When Al3NO3 (R-3m) is calculated with r²SCAN, the Pugh ratio (K/G) is 1.56, the longitudinal sound velocity is 10.8 km/s, the transverse sound velocity is 6.33 km/s, the mean sound speed is 7.02 km/s, the TD is 1002 K and the minimum lattice thermal conductivity κ_min is 3.0 W/m-K.

We ran r²SCAN on NiPd6Au5 (Immm) and found that its V/N is 15.7 Å^3/atom.

We ran r²SCAN on VPdCu (P4/nmm) and found that its density of states at the Fermi level is 0.57 per eV per atom.

When In2Mg4N (I4_1/amd) is calculated with r²SCAN, the ε2^inter(0.5 eV) is 9.1, the ε2^inter(0.75 eV) is 18, the ε2^inter(1 eV) is 24, the ε2^inter(1.25 eV) is 26, the ε2^inter(1.5 eV) is 27 and the ε2^inter(2 eV) is 23.

We ran r²SCAN+rVV10 shifted to the HSE06 gap on Cl4Fr2Se (I4/mmm) and found that its static index of refraction (electronic only) is 1.81, its ion-clamped dielectric constant is 3.28, its n at 589 nm is 1.87, its birefringence in the long-wavelength limit is 0.305, its birefringence (λ = 589 nm) is 0.358 and its Abbe number is 20.

When the V_Hf defect in Hf2N2O (P1) (at (0.3, 0.04, 0.75) on Wyckoff site 1a, growth optimized to form this defect) is calculated with r²SCAN with HSE06 band edges (remark: further charges may be stable), the formation energy with the Fermi level at midgap is 6.06 eV.

When C14 Mg2Y is calculated with r²SCAN, the r.m.s. band velocity at the Fermi level is 0.35 ×10⁶ m/s, the logarithmic average phonon frequency ω_log is 13 meV, the coupling-weighted RMS phonon energy is 17 meV, the electron-phonon coupling constant λ times mean square phonon energy is 99 meV², the phonon energy at which the cumulative electron-phonon coupling λ(ω) reaches half its total is 12 meV and the maximum phonon energy is 40 meV.

We ran the study of a defect (r²SCAN+rVV10, against HSE06's band edges) on interstitial H in Cd2SnGeAs4 (I-4) and found that its defect formation energy at mid-gap under the most favorable growth conditions is 1.24 eV.

We ran r²SCAN on VNiP2 (Pnma) and found that its net spin moment is 0.00 μB/atom.

We ran DD-RSH-CAM on interstitial H in BaNb2O4 (Pbcm) (remark: further charges may be stable) and found that its (+/−) transition level above the valence band is 0.05 eV and its (+/−) transition level below the conduction band is 1.52 eV.

We ran r²SCAN (on a learned potential's structures, which DFT didn't relax again where its forces were small, with any size correction from that potential's own relaxations) on La3O6V (Cmc2_1) and found that its diffusion barrier of interstitial copper along the most favourable path is 0.409 eV.

We ran r²SCAN+U on CoUO4 (Imma) and found that its net spin moment is 0.00 μB/atom.

When the As_Ge defect in Sr2GeO4 (strontium orthogermanate) (Fddd) (under the most favorable growth conditions for the defect) is calculated with r²SCAN with HSE06 band edges, the E_f(q = +1, EF = E_VBM) is -3.06 eV, the E_f(q = 0, EF = E_VBM) is 1.33 eV and the E_f(q = -1, EF = E_VBM) is 5.29 eV.

We ran r²SCAN on the (0001) surface of CHf6N2 (P-31m) and found that its surface energy is 2.18 J m⁻².

We ran AFQMC on cohesion (with the RPA's size correction) on ordered In0.75Al0.25P (P-43m) and found that its AFQMC cohesive energy is 3.605 eV per atom and its correlation share of E_coh is 45 %.

We ran r²SCAN on the (110) surface of spinel MgO4Rh2 (Fd-3m) (terminated by a half layer of O, with a half layer of Rh, a half layer of O and MgRhO2 beneath, from the bulk band edges) and found that its VBM depth below vacuum is 5.68 eV.

We ran r²SCAN on the (11-1) surface of Cu2GaAlSe2S2 (C2) (ending in Cu over Se and, on the other side, ending in S over Al) and found that its average surface energy is 0.52 J m⁻² and its directionally averaged mean tensile surface stress f is 0.0 N/m.

We ran r²SCAN+rVV10 on CsSe3UZn (Cmcm) and found that its main component Vzz of the EFG tensor at Cs is 3.92 ×10²¹ V/m², its EFG asymmetry parameter η at the Cs site is 0.75, its size of the Cs NMR quadrupolar coupling CQ is 0.325 MHz, its max. NQR freq. (Cs) is 0.066 MHz, its main component Vzz of the EFG tensor at Zn is -4.07 ×10²¹ V/m² and its EFG asymmetry parameter η at the Zn site is 0.21.

We ran PET-MAD-S 1.6 (machine-learned potential) on HgSeTeZn (P3m1) and found that its E_f is -0.45 eV per atom.

We ran HSE06 on the N_O defect in LaAlO3 glass (average over sites) (remark: this method missed its lab check; a learned potential made the glass; only 3 of 6 sites gave a value) and found that its ε_vert(0→+1) − E_VBM is -0.06 eV and its vertical transition level (0 → +1), depth below the conduction band minimum is 5.31 eV.

When BaLaCoO4 (P212121) is calculated with r²SCAN+U, the conduction-band density-of-states effective mass is 11 mₑ, the conduction-band effective DOS at 300 K is 9e+20 cm^-3, the spacing of the two lowest conduction bands in the spin channel of the CBM is 0.00 eV, the effective hole mass is 12 mₑ, the density of states effective mass of holes is 15 mₑ and the effective density of states in the valence band at 300 K is 1.4e+21 cm^-3.

When CeN4Th3 (Cmmm) is calculated with r²SCAN, the density of states at the Fermi level is 0.47 per eV per atom.

When the (01-15) surface of C3S2Zr5 (R-3m) is calculated with r²SCAN, the surface energy is 2.01 J m⁻².

When CeO5Ti2 (P-1) is calculated with HSE06, the maximum absolute site-projected moment within Ce spheres is 0.94 μB and the maximum absolute site-projected moment within Ti spheres is 0.60 μB.